Calculated properties

[r2SCAN+rVV10] rhombohedral Sn2MgAs2 (R-3m): enthalpy of formation = -0.3 eV atom⁻¹
[HSE] RbRaF6 (Pm-3): calculated band gap = 0.0 eV